Computed values

r²SCAN gives Pt2Ag2Au3 (C2/m) a volume-normalized absorption cross section of a small nanosphere in water (400–700 nm) of 20 μm²/μm³ and a volume-normalized absorption cross section of a small nanosphere in water (700–1350 nm) of 4.7 μm²/μm³.
OFR2 predicts that PtCu<sub>3</sub> (R-3m, rhombohedral) has a density of states N(E) averaged over approximately E<sub>F</sub> ± 0.4 eV of 0.346 states/eV per atom.
r²SCAN+rVV10 gives a fcc Pt(111)/tetragonal CoSn<sub>2</sub>(100) stack, fit 2 a work of separation (WoS) of 2.71 J/m^2, a minimum distance across the interface d<sub>min</sub> of 2.53 Å and a ΔΦ (Pt relative to CoSn<sub>2</sub>) of 1.46 eV.
r²SCAN predicts that substitutional Se on the S site in Sc<sub>2</sub>SbS (R-3m, rhombohedral) (on 1 of 7 sublattice sites) has an energy of substitution of 0.47 eV.
r²SCAN+rVV10 predicts that a cubic RhSi(100)/cubic Nb<sub>3</sub>Ge(100) stack has a work of separation (WoS) of 3.31 J/m^2, a minimum distance across the interface d<sub>min</sub> of 2.48 Å and a ΔΦ (RhSi relative to Nb<sub>3</sub>Ge) of 0.916 eV.
r²SCAN+rVV10 with HSE06 band edges predicts that the monoclinic SrSiO<sub>3</sub>(11-1)/InSe(0001) [P6<sub>3</sub>/mmc] interface has an E<sub>v</sub>(SrSiO<sub>3</sub>) - E<sub>v</sub>(InSe) of -2.54 eV and an E<sub>c</sub>(SrSiO<sub>3</sub>) - E<sub>c</sub>(InSe) of 2.80 eV.
r²SCAN predicts that La<sub>2</sub>BiInO<sub>7</sub> (Imma, orthorhombic) has a 2p orbital population per O atom (occupied states) of 4.9 and an O 2p-band center vs. VBM (occupied states) of -2.15 eV.
r²SCAN+U predicts that W<sub>10</sub>O<sub>29</sub> (P2/m, monoclinic) has a J<sub>s</sub> of 0.005 T and a spin polarization P at the Fermi energy of 7 %.
HSE06 predicts that a native F interstitial in Te<sub>2</sub>O<sub>3</sub>F<sub>2</sub> (P-1, triclinic) has an ε(+/-) − E<sub>v</sub> of 2.11 eV and an E<sub>c</sub> − ε(+/-) of 2.54 eV.
r²SCAN gives LiAc<sub>3</sub>B<sub>2</sub>O<sub>8</sub> (P-3m1, trigonal) a magnitude of C<sub>Q</sub>(B) of 0.484 MHz and a highest B NQR frequency of 0.242 MHz.
r²SCAN predicts that La<sub>8</sub>Cu<sub>2</sub>Ag (C2/m, monoclinic) ((010) in-plane biaxial strain of -2.4%) has a density of states N(E) averaged over approximately E<sub>F</sub> ± 0.4 eV of 0.987 states/eV per atom, an elastic strain energy of 7.189 meV per atom and an average in-plane stress (tensile positive) of -1.496 GPa.
r²SCAN+rVV10 predicts that RbMg4Sb3 (P4/mmm) (at 300 K) has a percentage ratio of third-order to harmonic forces under classical thermal sampling of 22, a percentage contribution of four-phonon processes to the scattering of heat-carrying phonons of 18 and a wave-like tunneling share of κ<sub>L</sub> in percent of 4.
PET-OMAD-S (machine-learned potential) gives Ta<sub>3</sub>NbW<sub>4</sub> (P4/mmm, tetragonal) a lowest zone-center optical phonon frequency (negative if imaginary) of 49.70 cm^-1.
PBEsol gives Ti<sub>3</sub>NbCu<sub>2</sub>Al<sub>6</sub> (R3m, rhombohedral) a volume of 14.9 Å3/atom.
HSE06 predicts that SrCaTi2O6 (Pmc21) has a calculated minimum vertical gap between the valence and conduction bands of 3.93 eV and a calculated E<sub>g</sub> (with SOC) of 3.88 eV.
HSE06 with spin–orbit coupling gives barium titanium selenide (P6<sub>3</sub>/mmc, hexagonal) a thermoelectric power of the undoped crystal at room temperature of -58 uV/K, a thermoelectric power of the undoped crystal at 600 K of -34 uV/K and a thermoelectric power of the undoped crystal at 900 K of -11 uV/K.
r²SCAN predicts that NiAs-type ZrTe (P63/mmc) has an electric field gradient (EFG) V<sub>zz</sub> at zirconium nuclei of -0.20 ×10²¹ V/m², an EFG asymmetry (Zr) of 0.00, a magnitude of C<sub>Q</sub>(Zr) of 0.845 MHz, a highest Zr NQR frequency of 0.254 MHz, an electric field gradient (EFG) V<sub>zz</sub> at tellurium nuclei of 7.90 ×10²¹ V/m² and an EFG asymmetry (Te) of 0.00.
N12 gives CrAs2 (Pnn2) (at 5 GPa) a maximum local spin moment of 1.712 μB.
r²SCAN+U gives FrCuNiF<sub>6</sub> (Imma, orthorhombic) a Bader partial charge averaged over Fr sites of 0.96 e, a Bader partial charge averaged over Cu sites of 1.73 e, a Bader partial charge averaged over Ni sites of 1.56 e and a Bader partial charge averaged over F sites of -0.71 e.
r²SCAN gives Sc<sub>4</sub>OsCu<sub>2</sub>Ga (R-3m, rhombohedral) a magnitude of C<sub>Q</sub>(Ga) of 4.92 MHz and a highest Ga NQR frequency of 2.46 MHz.
r²SCAN+rVV10 gives Fm-3m NdS(100) on P21/c ZrO2(111) a minimum distance across the interface d<sub>min</sub> of 2.33 Å and an interface dipole potential step ΔV of -0.65 eV.
HSE06 gives SrAs<sub>2</sub> (P2<sub>1</sub>/m, monoclinic) (remark: without LO-TO splitting) a maximum zone-center phonon frequency (no LO-TO splitting) of 259 cm^-1.
r²SCAN gives Ag<sub>4</sub>Au<sub>2</sub>Ga (Cmmm, orthorhombic) a Bader partial charge averaged over Ag sites of 0.11 e, a Bader partial charge averaged over Au sites of -0.50 e and a Bader partial charge averaged over Ga sites of 0.57 e.
r²SCAN predicts that CuScSnS<sub>3</sub> (Pnma, orthorhombic) has an electric field gradient (EFG) V<sub>zz</sub> at copper nuclei of -2.00 ×10²¹ V/m², an EFG asymmetry (Cu) of 0.12, a magnitude of C<sub>Q</sub>(Cu) of 10.7 MHz, a highest Cu NQR frequency of 5.34 MHz, an electric field gradient (EFG) V<sub>zz</sub> at scandium nuclei of 1.12 ×10²¹ V/m² and an EFG asymmetry (Sc) of 0.48.